DFT results

The V_Si^0 defect (next to 1 Ge, 1 Si and 2 Sn) in Sn3Ge3Si in Cm (periodic cell with 42 atoms) was studied in HSE12 (remark: doubtful: a label or description may not fit the structure that was computed), where its DOS near EF (about ±0.4 eV) equals 0.140 states/eV per atom.
Within DFT (r2SCAN), TaTiMo10 in P-1 is found to have a DOS near EF (about ±0.4 eV) of 0.511 states/eV per atom, a frequency of the highest optical mode at Γ in the computed cell of 286.6 cm⁻¹ and a ΔE_mix vs. C2/m TiMo5 and C2/m TaMo5 of -2.086 meV atom⁻¹.